r2SCAN predicts that Ni3N (trinickel nitride) [No. 182] has a cell volume V of 76.80 Å³ and a number of formula units Z of 2.
r2SCAN gives SrCO3 [R32] a cell volume V (hexagonal axes, 15 atoms) of 217.7 Å³ and a volume per atom of 14.51 Å³.
PBEsol gives CuIn3Bi3 [No. 42] a cell volume V of 712.2 Å³ and a number of atoms in the cell of 28.
PBEsol predicts that LuCu4In [No. 216] has a cell volume V of 352.5 Å³, a number of formula units Z of 4 and a volume per atom of 14.69 Å³.